Simulation summary

compound & theory & electron barrier from the lower sheet into the upper [eV] \\
\hline
2D heterostructure HfNBr/MoSi₂N₄ & r2SCAN+rVV10 with HSE06 band edges & -0.449 \\
HfS2 on ZrSeS & r2SCAN+rVV10 with HSE06 band edges & -0.00558 \\
2D heterostructure SiH/BiOBr & r2SCAN+rVV10 with HSE06 band edges & 2.20 \\
2D heterostructure BiOCl/WSSe & r2SCAN+rVV10 with HSE06 band edges & -1.36 \\
2D heterostructure Mo₀.₅W₀.₅S₂/PtTeSe & r2SCAN+rVV10 with HSE06 band edges & 0.514 \\
2D heterostructure SnS₂/MoSi₂N₄ & r2SCAN+rVV10 with HSE06 band edges & -1.34 \\
PtSSe on phosphorene & r2SCAN+rVV10 with HSE06 band edges & -0.0263 \\
2D heterostructure MoSe₂/HfS₂ & r2SCAN+rVV10 with HSE06 band edges & 1.019 \\
2D heterostructure ZrSe₂/Mo₀.₅W₀.₅S₂ & r2SCAN+rVV10 with HSE06 band edges & -0.896 \\
2D heterostructure Mo₀.₂₅W₀.₇₅Se₂/InSe & r2SCAN+rVV10 with HSE06 band edges & 0.438 \\
2D heterostructure LaOCl/phosphorene & r2SCAN+rVV10 with HSE06 band edges & 1.67 \\
2D heterostructure MoSTe/MoSSe & r2SCAN+rVV10 with HSE06 band edges & 0.331 \\